* Cs2AgF4 (space group Cmce): r2SCANh conventional cell volume 595.0 Å³, number of atoms in the cell 28
* monoclinic Be1 Cd3 Te4 (space group Cm): PET-OMAD-S (machine-learned potential) conventional cell volume (16 atoms) 494.1 Å³
* orthorhombic Ba1 Ca2 O9 Ti3 (space group Cmmm): DFT-PBE conventional cell volume 364.8 Å³, number of atoms in the cell 30
* orthorhombic Nb1 P1 (space group Pnma): DFT-PBEsol conventional cell volume 127.0 Å³, number of formula units Z 4